First-principles data

RbTiI3 in P1, triclinic
functional: r2SCAN+U+rVV10
effective density of valence states at 300 K: 4.5e+20 per cm³
distance to the next valence band of its spin: 0.00 eV
distance to the valence top of the other spin: 0.00 eV

AgInF5 in Immm
functional: r²SCAN
hole mass (along a): 1.2 m_e
hole mass (along b): 39 m_e

Ca5Si3 in I4/mcm, tetragonal
functional: r²SCAN
thermal pressure at 300 K (a): 1.9 MPa/K
thermal pressure at 300 K (b): 1.9 MPa/K
thermal pressure at 300 K (c): 1.6 MPa/K

BaSr3Al8 in P3m1, trigonal
functional: r²SCAN
permittivity at 633 nm (ε1): -5.4
permittivity at 633 nm (ε2): 15

Ba2SnO3 in P21/c, monoclinic
functional: r²SCAN
net moment: 0.00 μB/atom

Cu2In6O5Br5 in Immm, orthorhombic
functional: r²SCAN
least plasma energy over polarisations: 0.32 eV
ratio of the second-greatest to the greatest of the three principal plasma energies: 0.88
share of sunlight that a flat surface absorbs: 70 %
plasmonic quality −ε1/ε2 at 555 nm: 0.00
reflectance at 555 nm: 14 %

Pt2As2O7 in Fd-3m
functional: r²SCAN
mean electron mass: 1.10 m_e

Li3Cu in Pmm2, orthorhombic
functional: SOGGA
volume: 14.5 Å³/atom

YSbS3 in P21/m, monoclinic
functional: r2SCAN and r2SCAN+rVV10
electronic permittivity: 9.18
ionic permittivity: 17.5
refractive index: 3.03
birefringence: 0.376
reflectance below the gap: 0.254
electronic polarisability: 20.1 Å³ per formula unit

Sc8C2N3 in C2/m, monoclinic
functional: r²SCAN
bulk modulus: 124 GPa

Ni2Al in C2/m
functional: r²SCAN
permittivity at 633 nm (ε1): -8.1
permittivity at 633 nm (ε2): 19

AgScSnS4 in Imma, orthorhombic, at 300 K
functional: r²SCAN
median free path (heat carriers): 53 nm
median speed (heat carriers): 2.1 km/s
median lifetime (heat carriers): 18 ps

FeCuP6 in C2/m, monoclinic
functional: r²SCAN
volume: 15.1 Å³/atom

TiN in F-43m, cubic
functional: PBEsol
energy of formation: -1.58 eV/atom
measured: TiN (cubic, Fm-3m): formation enthalpy -338.1 kJ/mol (298 K)

Pd3Zn in Pm-3m
functional: r²SCAN
mean Fermi velocity: 3.717 10⁵ m/s

BaIn2(P2O7)2 in C2/c, monoclinic
functional: r2SCAN shifted to the HSE06 gap
refractive index at long wavelengths: 1.64
electronic permittivity: 2.70
refractive index at 589 nm: 1.66
birefringence at long wavelengths: 0.017
birefringence at 589 nm: 0.018
Abbe number: 72

SbAsTe3 in C2/m, monoclinic
functional: rVV10
shear modulus (Hill average): 20.72 GPa
Young's modulus (Hill average): 52.07 GPa
Poisson's ratio (Hill average): 0.256

RhTe6Cl3 in R-3c, rhombohedral
functional: HSE06+D3(BJ)
calculated widest gap near the Fermi level: 1.651 eV
calculated gap between filled and empty levels: 1.651 eV

Ge2PtS2Te in P3m1, trigonal
functional: r²SCAN
energy of formation: -0.04 eV/atom

Ag3BO3 in R-3c, interstitial O
functional: r2SCAN with HSE06 band edges
remark: further charges may be stable
transition level above valence band (-1/-2): 1.28 eV
transition level below conduction band (-1/-2): 0.93 eV

CaLiAs in I4/mmm, tetragonal
functional: LDA
calculated band gap: 0.00 eV

Ba2SrIn2O6 in I4/mmm, tetragonal
functional: r²SCAN
static permittivity: 20.9

Cr2TiZr2N5 in R3m, rhombohedral
functional: MACE-MPA-0 (machine-learned potential)
remark: without LO-TO splitting
top optical phonon: 482 cm-1

Cs3Pb2Br9 in P-3m1, trigonal
functional: r2SCAN+rVV10
interband ε2 (3 eV): 3.7
interband ε2 (5 eV): 3.2